First-principles data

compound; symmetry; functional; remark; result
AlB2N3; Imm2; DFT-PBEsol; -; "volume of the conventional unit cell 86.96 Å³; number of atoms in the cell 12"
CuRu3Al2; P-3m1; optB88-vdW; -; unit cell volume (Z = 1) 81.38 Å³
Ba3Zn2Ge3; Cmcm; DFT-r2SCAN; -; "conventional cell volume 872.3 Å³; number of atoms in the cell 32"
Ca3DyBi3; Cc; r2SCAN+rVV10; -; "conventional cell volume 863.2 Å³; number of atoms in the cell 28; volume per atom 30.83 Å³"
ZrTiClF5; I4mm; DFT-HSE06; not the ground state; "unit-cell volume 310.2 Å³; number of formula units Z 2"
Hg4SSe2Te; P3m1; PET-OMat-S (machine-learned potential); -; "conventional cell volume 250.9 Å³; number of formula units Z 1; volume per atom 31.36 Å³"
Na3Fe5O9; C2/c; r2SCAN+U; -; "conventional cell volume 858.8 Å³; number of formula units Z 4"
CsRb2Au3Te3; R-3c; r2SCAN+rVV10; -; "unit cell volume (hexagonal axes) 1982 Å³; number of formula units Z 6"
Al2PN; P-4m2; DFT-PBE; -; "unit cell volume 60.38 Å³; number of atoms in the cell 4"
ordered In0.5Al0.5Sb; R3m; PET-OMAD-S (machine-learned potential); -; "conventional cell volume (hexagonal axes) 381.0 Å³; number of atoms in the cell 12"
Cu11Al; P-62m; SevenNet-0 (machine-learned potential); -; "unit cell volume (Z = 1) 144.2 Å³; volume per atom 12.02 Å³"
LaPtGa; P2_13; DFT-r2SCAN; -; "unit cell volume (12 atoms) 287.6 Å³; volume per atom 23.97 Å³"
ordered In0.5Al0.5S; I4/mcm; r2SCAN+rVV10; -; "volume of the conventional unit cell 363.7 Å³; number of atoms in the cell 16"
BaSrW2O8; I-4m2; DFT-r2SCAN; -; "cell volume V 435.3 Å³; number of formula units Z 2"
Mg2BeCd3Te6; P3m1; DFT-r2SCAN; -; unit cell volume (Z = 1) 392.2 Å³
MgCdZn2Se2S2; Cm; DFT (LDA); -; "unit cell volume 361.2 Å³; number of formula units Z 2"
Sn2AgAu3In2Bi2; P3m1; DFT-PBEsol; -; volume of the conventional unit cell (10 atoms) 275.3 Å³
SbInO3; Pnma; DFT-PBEsol; -; "volume of the conventional unit cell (Z = 4) 265.9 Å³; volume per atom 13.30 Å³"
LiBe2CrO4; R-3m; r2SCAN+U; -; "unit cell volume (hexagonal axes) 188.4 Å³; number of atoms in the cell 24"
cubic perovskite barium ruthenium trioxide; Pm-3m; DFT-PBEsol; -; unit-cell volume (Z = 1) 62.66 Å³
Lu5CuSe6S2; R3m; PET-MAD-S 1.6 (machine-learned potential); -; "cell volume (hexagonal axes) 1077 Å³; number of atoms in the cell 42"
Hg3AsSe4Br; P6_3mc; r2SCAN+rVV10; -; unit cell volume (Z = 2) 493.6 Å³
ScNpF8; P422; DFT-r2SCAN; -; "volume of the unit cell 117.2 Å³; number of formula units Z 1"
CaCuAl; Pbcm; DFT-r2SCAN; -; "unit cell volume 239.4 Å³; number of atoms in the cell 12; volume per atom 19.95 Å³"
KNaMg2As2; P4mm; PET-OMat-S (machine-learned potential); -; "cell volume V 154.0 Å³; number of formula units Z 1; volume per atom 25.66 Å³"
Th2OsZn; P2_1/m; DFT-r2SCAN; -; "unit cell volume (Z = 2) 195.6 Å³; volume per atom 24.45 Å³"
SnBiAsTe; F-43m; r2SCAN+rVV10; -; unit-cell volume (Z = 16) 1842 Å³
Ge10Sn3SiC2; Cm; DFT-PBEsol; -; "cell volume V 686.0 Å³; number of formula units Z 2; volume per atom 21.44 Å³"
CdZnAsBr; Pmma; DFT-r2SCAN; -; volume of the unit cell (16 atoms) 453.3 Å³
KNaCdPbS4; C2; DFT-PBEsol; doubtful: it relaxed to a cell whose proportions differ from the given one's by over 8%; unit-cell volume (16 atoms) 432.3 Å³
Y2HfN3; P6_3/mmc; DFT-r2SCAN; -; "volume of the unit cell 161.4 Å³; number of atoms in the cell 12"
NbW2S3Se3; P3m1; rev-vdW-DF2; -; "volume of the unit cell 176.2 Å³; number of formula units Z 1; volume per atom 19.58 Å³"